Computed values

r²SCAN gives orthorhombic Hf2AcN3 in Immm, orthorhombic a shear modulus of 108 GPa and a Young's modulus of 273 GPa.